DFT-r2SCAN gives Ti8TaNb6 intermetallic (R-3) a Nb quadrupolar coupling magnitude of 48.8 MHz and a Nb NQR frequency ν_NQR (highest line) of 7.99 MHz.